DFT results

compound & symmetry & case & functional & result & measured \\
\hline
orthorhombic LiGeON & Pca21, No. 29 & - & r2SCAN+rVV10 & density 4.23 g/cm³; energy above competing phases -12 meV/atom; cohesive energy 4.69 eV/atom & - \\
tetragonal ZrO2 & P42/nmc, No. 137 & pressure: 8 GPa & DFT-PBEsol & density 6.437 g/cm³ & ZrO2 (tetragonal, P42/nmc) at ambient pressure: density 6.1 g/cm³ (high-temperature form) \\
tetragonal Zn2MgSc2 & P4/mbm, No. 127 & - & DFT-PBE & density 4.08 g/cm³; energy above competing phases 17 meV/atom; cohesive energy 2.68 eV/atom; states at Fermi level 0.70 per eV per atom & - \\
LiRu2B2 & I4/mmm & - & DFT-r2SCAN & density 5.54 g/cm³; cohesive energy 5.36 eV/atom; states at Fermi level 0.48 per eV per atom & - \\
tetragonal HgI4 & P-4m2, No. 115 & - & r2SCAN+rVV10 & density 5.44 g/cm³; energy above competing phases 85 meV/atom; cohesive energy 1.42 eV/atom; states at Fermi level 0.18 per eV per atom & - \\
cubic CaKSb & F-43m, No. 216 & - & r2SCAN+rVV10 & density 2.89 g/cm³; energy above competing phases 155 meV/atom; cohesive energy 2.81 eV/atom & - \\
β-AlNi & - & - & DFT-r2SCAN & density 6.06 g/cm³; energy above competing phases -57 meV/atom; cohesive energy 4.80 eV/atom; states at Fermi level 0.39 per eV per atom & density 5.86 g/cm³ \\
triclinic IrSi3P3 & P1, No. 1 & - & r2SCAN+rVV10 & density 5.28 g/cm³; energy above competing phases 113 meV/atom; cohesive energy 5.09 eV/atom & - \\
L10 PdFe & P4/mmm, No. 123 & - & DFT-PBE & density 9.72 g/cm³; energy above competing phases 14 meV/atom; cohesive energy 4.37 eV/atom; states at Fermi level 0.67 per eV per atom & - \\
triclinic W3S16 & P1, No. 1 & - & r2SCAN+rVV10 & density 4.11 g/cm³; energy above competing phases 57 meV/atom; cohesive energy 4.29 eV/atom & - \\
double perovskite IrFeLa2O6 & - & - & DFT-r2SCAN & density 8.31 g/cm³; energy above competing phases 19 meV/atom; cohesive energy 6.19 eV/atom & - \\
orthorhombic Ti2EuPbO6 & Cmmm, No. 65 & - & DFT-r2SCAN & density 7.61 g/cm³; energy above competing phases 18 meV/atom; cohesive energy 6.13 eV/atom; states at Fermi level 0.31 per eV per atom & - \\